Fe5WV4 (P4/mmm)
functional: r²SCAN + spin-orbit coupling
magnetocrystalline anisotropy K: 0.56 MJ/m³
magnetic anisotropy energy (MAE): 0.050 meV per magnetic atom
anisotropy field B_a: 2.8 T
hardness parameter κ: 1.68
BH_max limit: 50 kJ/m³
spin magnetization: 0.50 T

C4H6NiO6 (P2_1/c)
functional: r²SCAN+U+rVV10
V_zz(Ni): -3.18 ×10²¹ V/m²
asymmetry parameter of the electric field gradient at Ni: 0.55
size of the Ni NMR quadrupolar coupling C_Q: 12.5 MHz
highest nuclear quadrupole resonance frequency of nickel: 6.53 MHz

PdTe5 (P2/m)
functional: r²SCAN+rVV10
11 component of the elastic stiffness tensor in Voigt notation: 61.4 GPa
12 component of the elastic stiffness tensor in Voigt notation: 45.5 GPa
13 component of the elastic stiffness tensor in Voigt notation: 27.9 GPa
22 component of the elastic stiffness tensor in Voigt notation: 101 GPa
23 component of the elastic stiffness tensor in Voigt notation: 28.0 GPa
33 component of the elastic stiffness tensor in Voigt notation: 50.3 GPa

ZrMgY2O6 (P2_1/c), holes
functional: r²SCAN + spin-orbit coupling
absolute Seebeck coefficient S(T = 600 K) at doping level N = 1e+18 cm⁻³: 778 uV/K
absolute Seebeck coefficient S(T = 600 K) at doping level N = 1e+19 cm⁻³: 580 uV/K
absolute Seebeck coefficient S(T = 600 K) at doping level N = 1e+20 cm⁻³: 383 uV/K
absolute Seebeck coefficient S(T = 600 K) at doping level N = 1e+21 cm⁻³: 197 uV/K

Fe2KBr8 (C2/m)
functional: DFT-HSE06
largest absolute integrated magnetization in any Fe atomic sphere: 3.87 Bohr magnetons
largest absolute integrated magnetization in any Br atomic sphere: 0.16 Bohr magnetons

GaP/InAlP (12.5% In) heterojunction on GaP(001)
functional: HSE06 + spin-orbit coupling
ΔE_c (In0.125Al0.875P relative to GaP): -0.538 eV
ΔE_v (GaP relative to In0.125Al0.875P): 0.414 eV
computed E_g(GaP): 2.218 eV
computed E_g(In0.125Al0.875P): 2.093 eV

thorium oxysulfide (ThOS) (P4/nmm)
functional: r²SCANh
formation energy from the elements: -3.4 eV/atom

SrSnP2O8 (C2/c), (311) surface plane, terminated by half a plane of O over half a plane of O and O, from the bulk band edges
functional: DFT-HSE06
CBM depth below vacuum: 3.3 eV